Computed values

At the r2SCAN with HSE06 band edges level, a substitutional C impurity at the N site (C(N)) in ZnCa2N2 in #139 shows a unpaired electrons (charge +1) of 2, a unpaired electrons (charge 0) of 1 and a unpaired electrons (charge -1) of 0.00.
At the r2SCAN with HSE06 band edges level, a Zn vacancy defect (Vac(Zn)) in indium gallium zinc oxide in #63 shows a unpaired electrons (charge +2) of 2, a unpaired electrons (charge 0) of 2, a unpaired electrons (charge -1) of 1 and a unpaired electrons (charge -2) of 0.00.
According to r2SCAN with HSE06 band edges, a substitutional N impurity at the S site (N(S)) in Ga2CuAsS2 in #119 (remark: further charges may be stable) has a unpaired electrons (charge 0) of 1 and a unpaired electrons (charge -1) of 0.00.
At the r2SCAN with HSE06 band edges level, a substitutional Mo impurity at the As site (Mo(As)) in AgSnO5As in #15 (remark: further charges may be stable) shows a unpaired electrons (charge +1) of 0.00 and a unpaired electrons (charge 0) of 1.
According to r2SCAN with HSE06 band edges, Ce on Au's site in AuAsO4 in C2/c (remark: further charges may be stable) has a unpaired electrons (charge +1) of 0.00, a unpaired electrons (charge 0) of 1 and a unpaired electrons (charge -2) of 1.
According to r2SCAN with HSE06 band edges, a substitutional Si impurity at the vanadium site (Si(V)) in V2Zn4O9 in #4 (2a site at (0.36, 0.19, 0.52)) has a unpaired electrons (charge 0) of 1 and a unpaired electrons (charge -1) of 0.00.
At the r2SCAN with HSE06 band edges level, In vacancy in InGa2N3 in Cmc21 (remark: further charges may be stable) shows a unpaired electrons (charge +3) of 0.00, a unpaired electrons (charge 0) of 3, a unpaired electrons (charge -1) of 2, a unpaired electrons (charge -2) of 1 and a unpaired electrons (charge -3) of 0.00.
At the r2SCAN with HSE06 band edges level, Pb on Tl's site in LiTlNd2Mo4O16 in C2/c (remark: further charges may be stable; Its formation energy is below zero at every Fermi level, so either the crystal takes up this defect in bulk, or a competing phase that would limit it isn't listed) shows a unpaired electrons (charge +1) of 0.00 and a unpaired electrons (charge 0) of 1.
At the r2SCAN with HSE06 band edges level, a Mg vacancy defect (Vac(Mg)) in GaScMgO4 in #74 (remark: further charges may be stable) shows a unpaired electrons (charge +2) of 0.00, a unpaired electrons (charge 0) of 0.00, a unpaired electrons (charge -1) of 1 and a unpaired electrons (charge -2) of 0.00.
According to r2SCAN with HSE06 band edges, a substitutional Ce impurity at the Lu site (Ce(Lu)) in lutetium stannate in #227 (remark: further charges may be stable) has a unpaired electrons (charge +1) of 0.00 and a unpaired electrons (charge 0) of 1.
According to r2SCAN with HSE06 band edges, a substitutional Mg impurity at the Y site (Mg(Y)) in gamma-yttrium disilicate (remark: further charges may be stable) has a unpaired electrons (charge 0) of 1 and a unpaired electrons (charge -1) of 0.00.
At the r2SCAN+rVV10 with HSE06 band edges level, a Rb vacancy defect (Vac(Rb)) in RbBSe3 in #14 (remark: further charges may be stable) shows a unpaired electrons (charge 0) of 1 and a unpaired electrons (charge -1) of 0.00.
At the r2SCAN with HSE06 band edges level, O vacancy in La2Ti2SiO9 in C2/m (site 8j at 0.16 0.26 0.48) (remark: further charges may be stable) shows a unpaired electrons (charge +2) of 0.00 and a unpaired electrons (charge +1) of 1.
According to r2SCAN with HSE06 band edges, a substitutional Cl impurity at the O site (Cl(O)) in tetragonal arsenic pentoxide (8b site (0.16, 0.26, 0.77)) has a unpaired electrons (charge +1) of 0.00, a unpaired electrons (charge 0) of 1 and a unpaired electrons (charge -1) of 0.00.
At the r2SCAN+rVV10 with HSE06 band edges level, a substitutional Ni impurity at the Zn site (Ni(Zn)) in zinc telluride in #216 shows a unpaired electrons (charge 0) of 2, a unpaired electrons (charge -1) of 1 and a unpaired electrons (charge -2) of 0.00.
According to r2SCAN with HSE06 band edges, a substitutional Cd impurity at the Ag site (Cd(Ag)) in AgKO in #139 has a unpaired electrons (charge +1) of 0.00, a unpaired electrons (charge 0) of 1 and a unpaired electrons (charge -1) of 0.00.
At the r2SCAN+rVV10 with HSE06 band edges level, Ti on Hf's site in 1T-HfS2 in P-3m1 shows a unpaired electrons (charge 0) of 0.00 and a unpaired electrons (charge -1) of 1.
According to r2SCAN with HSE06 band edges, a substitutional S impurity at the N site (S(N)) in CrSr2N3 in #2 (site multiplicity 2, Wyckoff letter i, coordinates 0.13, 0.35, 0.74) has a unpaired electrons (charge +1) of 0.00 and a unpaired electrons (charge 0) of 1.